Calculated properties

compound  space group  theory  T_m (universal MLIP) [K]  heat of fusion by a universal potential [kJ/mol]  relative volume change upon melting from a universal machine-learning interatomic potential [%]
Al2Nb  I4_1/amd  PET-MAD, by thermodynamic integration  1815  78.9  7.0